Simulation summary

Au₂CdGeS₄ [Pmn2₁, #31] | DFT-r2SCAN (remark: doubtful) | hole mass (harmonic mean over directions) 0.788 m_e